According to r²SCAN+rVV10, Fm-3m CaO(100) on C2/m In2Ge2O7(110), fit 2 has a work of separation of 1.30 J/m², a shortest distance across of 2.21 Å and an interface dipole of -2.46 eV. At the r²SCAN+rVV10 level, bcc W(110) on a TiB2(10-12) substrate shows a work of separation of 4.52 J/m², a shortest distance across of 2.12 Å and a contact potential of -0.201 eV. According to r²SCAN+rVV10, Li(100) on a Pt2Ge(10-11) substrate has a work of separation of 2.81 J/m², a shortest distance across of 2.44 Å and a contact potential of -2.04 eV. At the r²SCAN+rVV10 level, monoclinic HfO2(10-1) on an YN(100) substrate shows a work of separation of 1.97 J/m², a shortest distance across of 2.12 Å and an interface dipole of 1.12 eV. According to r²SCAN+rVV10, P4/mmm CoPt(001) on Pnna GeAsSe(001) (remark: this method failed a lab check: work of separation) has a work of separation of 2.14 J/m². At the r²SCAN+rVV10 level, Fm-3m BaO(100) on R-3m Ba3P2O8(01-15) shows a work of separation of 0.647 J/m², a shortest distance across of 2.48 Å and an interface dipole of -1.30 eV. According to r²SCAN+rVV10, YAg(100) on a GeAsSe(001) substrate (remark: this method failed a lab check: work of separation) has a work of separation of 3.09 J/m². At the r²SCAN+rVV10 level, MgAu(110) on a TiRe(110) substrate shows a work of separation of 3.49 J/m², a shortest distance across of 2.79 Å and a contact potential of -0.578 eV. According to r²SCAN+rVV10, Cr(110)/Al2O3(11−20) (corundum type) (remark: this method failed a lab check: a work of adhesion's change between two substrates) has a work of separation of 2.24 J/m², a work of adhesion (at most twice the metal's surface energy) of 2.24 J/m² and a contact angle of 107 degrees. Measurements on Cr on Al2O3 find a work of adhesion of 2.02 J/m² (single crystal, (0001) face, liquid metal). According to r²SCAN+rVV10, Fm-3m ScAs(100) on P-3m1 Cs2PtC2(10-10) (remark: this method failed a lab check: work of separation) has a work of separation of 0.378 J/m². At the r²SCAN+rVV10 level, SnTe(100) on a KAs(001) substrate shows a work of separation of 0.509 J/m², a shortest distance across of 3.01 Å and an interface dipole of 2.62 eV. According to r²SCAN+rVV10, Mg2Ge(111) on a Mg4Ta2O9(0001) substrate has a work of separation of 1.16 J/m², a shortest distance across of 1.99 Å and an interface dipole of 1.71 eV.